Sn5S2Se2Te (space group R3m), at 2 GPa / SevenNet-0 (machine-learned potential) / mean atomic volume: 26.8 Å³/atom